Simulation summary

crystal  symmetry  theory  remark  result
Ca$_{2}$RhIn$_{3}$  P6$_{3}$/mmc, #194  DFT-PBEsol  -  unit cell volume 272.4 Å³; number of atoms in the cell 12; volume per atom 22.70 Å³
Mo2STe3  P-3m1  rev-vdW-DF2  -  volume of the conventional unit cell 279.5 Å³; number of atoms in the cell 12
Y$_{2}$Se$_{2}$S  P2$_{1}$/m, #11  hybrid DFT (HSE06)  -  unit cell volume (Z = 2) 280.2 Å³
tungsten ditelluride  R3m, #160  rev-vdW-DF2  -  unit cell volume (hexagonal axes) 232.5 Å³; number of formula units Z 3
ZrSiC$_{2}$  Cm, #8  SevenNet-0 (machine-learned potential)  -  cell volume 319.0 Å³; number of formula units Z 6; volume per atom 13.29 Å³
octasulfur monoxide  P-1, #2  r2SCAN+D4  -  unit cell volume (Z = 2) 436.0 Å³
Zn$_{2}$SnSiAs$_{4}$  I-42m, #121  DFT (r2SCAN)  -  volume of the conventional unit cell 371.7 Å³; number of formula units Z 2
CuNbO$_{3}$  C2/m, #12  DFT (r2SCAN)  -  volume of the unit cell (40 atoms) 576.4 Å³
CsKNa$_{2}$Te$_{2}$  I-4m2, #119  MACE-MPA-0 (machine-learned potential)  -  cell volume 1833 Å³; number of formula units Z 8
laurite (ruthenium disulfide)  -  MS2  -  unit cell volume (Z = 4) 178.8 Å³
ordered Si$_{0.5}$Ge$_{0.25}$Sn$_{0.25}$  Fmm2, #42  PBE0  -  unit cell volume 404.0 Å³; number of atoms in the cell 16; volume per atom 25.25 Å³
indium phosphide  -  revTPSS  -  cell volume V 206.3 Å³; number of atoms in the cell 8
PdHg  P2$_{1}$3, #198  DFT (r2SCAN)  -  cell volume 144.9 Å³; number of atoms in the cell 8
CaLaC$_{4}$  C2/m, #12  DFT (r2SCAN)  -  cell volume V 197.8 Å³; number of atoms in the cell 12
In$_{3}$AlPAs$_{3}$  Cm, #8  PBE0  -  conventional cell volume 419.1 Å³; number of formula units Z 2
Cs$_{2}$SrThO$_{4}$  P2/m, #10  DFT (r2SCAN)  -  unit-cell volume 168.1 Å³; number of formula units Z 1
TaSiC$_{2}$  P3m1, #156  PET-MAD-S 1.6 (machine-learned potential)  -  cell volume V 97.64 Å³; number of atoms in the cell 8; volume per atom 12.21 Å³
LuCuOSe  P4/nmm, #129  hybrid DFT (HSE06)  -  volume of the conventional unit cell (Z = 2) 128.2 Å³
HfGa$_{2}$  P6/mmm, #191  DFT (LDA)  doubtful: it relaxed to a cell whose proportions differ from the given one's by over 8%  conventional cell volume 49.16 Å³; number of atoms in the cell 3
Ti6PdSn  Pm-3  DFT (r2SCAN)  -  volume of the conventional unit cell (8 atoms) 135.4 Å³
Fr$_{2}$NaCmCl$_{6}$  Fm-3m, #225  r2SCAN+rVV10  -  unit cell volume 1262 Å³; number of atoms in the cell 40; volume per atom 31.54 Å³
La$_{9}$Ir$_{2}$In$_{8}$  Cmmm, #65  DFT (r2SCAN)  -  unit cell volume (Z = 2) 1124 Å³; volume per atom 29.57 Å³
Cd2Si2As3P  C2  DFT (r2SCAN)  -  cell volume V (16 atoms) 371.0 Å³; volume per atom 23.19 Å³
Al5As2Sb3  I-4m2  DFT-PBEsol  -  cell volume V (20 atoms) 533.0 Å³